DFT results

1. tetragonal Nb<sub>3</sub>Ru<sub>5</sub>B<sub>2</sub> in P4/mbm: r²SCAN unscreened plasma frequency 2.7 eV, RMS Fermi speed 0.43 ×10⁶ m/s, total DOS at the Fermi level (both spins) 0.20 per eV per atom, λ<sub>e</sub>-ph 0.51, λ<sub>tr</sub> 0.88, λ<sub>tr</sub>-weighted median phonon energy 12 meV
2. orthorhombic ordered In<sub>1.5</sub>Ga<sub>0.5</sub>NAs in Cmm2: GGA-PBEsol frequency of the lowest Γ-point optical mode (negative values denote imaginary frequencies) 60.55 cm^-1
3. tetragonal Ti<sub>4</sub>MnPd in P4/mmm: r²SCAN Drude plasma frequency 3.66 eV, √⟨v_F²⟩ 2.71 ×10⁵ m/s, ρ<sub>0λ</sub> product 10.4 ×10⁻¹⁶ Ω m², min. plasma freq. 1.84 eV, plasma frequency along the direction where it is highest 4.29 eV, figure of merit ρλ along the optimal transport axis 7.67 ×10⁻¹⁶ Ω m²
4. triclinic LaVN<sub>3</sub> in P1: r²SCAN E<sub>form</sub> -1.23 eV atom⁻¹
5. cubic NbIr<sub>3</sub> in Pm-3m: r²SCAN (remark: without LO-TO splitting) highest Γ-point phonon frequency 169 cm^-1
6. monoclinic Cs<sub>2</sub>Mn<sub>2</sub>C<sub>12</sub>O<sub>12</sub>·2H<sub>2</sub>O in P2<sub>1</sub>/c: HSE calculated direct gap E<sub>g</sub>^dir 3.70 eV
7. Sr2CuF6 in Cmce: r2SCAN+U+rVV10 (remark: the magnetic order is undecided) net magnetic moment μ 0.11 μ_B/atom
8. triclinic Al<sub>2</sub>SeSBr<sub>2</sub> in P-1, in the unit cell of Al<sub>2</sub>SeSCl<sub>2</sub>: r2SCAN+D3(BJ) frequency of the lowest Γ-point optical mode (negative values denote imaginary frequencies) 50.85 cm^-1
9. CaAu2O4 in I41/a, Tm on Ca's site, in equilibrium with the phases into which the crystal would decompose: r2SCAN with HSE06 band edges (remark: further charges may be stable) ΔH<sub>f</sub> (E<sub>F</sub> = E<sub>VBM</sub> + E<sub>g</sub>/2) 0.59 eV
10. SrGa5Sb3 in P-43m: r2SCAN+rVV10 net magnetic moment μ 0.00 μ_B/atom
11. M-YTaO<sub>4</sub>, sodium substituting for yttrium (Na<sub>Y</sub>), on 1 of 4 sublattice sites: rMGGAC net spin magnetic moment per cell 2.004 μB, largest atomic spin magnetic moment 0.446 μB
12. monoclinic Co<sub>3</sub>Ni<sub>4</sub>Rh in C2/m: r²SCAN V<sub>zz</sub> at the Rh nucleus 2.74 ×10²¹ V/m², electric field gradient asymmetry η at the rhodium nucleus 0.05
13. tetragonal Mn<sub>7</sub>GeN<sub>2</sub> in P4/mmm: r2SCAN + SOC m<sub>orb</sub>(N) for M ∥ c -0.002 μB, orbital moment per N atom (M ∥ a) 0.000 μB
14. triclinic ordered Rb<sub>0.5</sub>Na<sub>0.5</sub>O<sub>2</sub> in P-1: HSE magnitude of the largest O magnetic moment within atomic spheres 0.32 μB
15. LiGa6Si in Imm2, (031) surface: r2SCAN+rVV10 (remark: perhaps lowered by a distortion) surface energy per unit area 0.95 J/m^2
16. tetragonal Mo<sub>2</sub>N: vdW-DF-cx elastic stiffness constant C<sub>33</sub> 417 GPa, elastic stiffness constant C<sub>44</sub> 57.3 GPa, elastic stiffness constant C<sub>66</sub> 156 GPa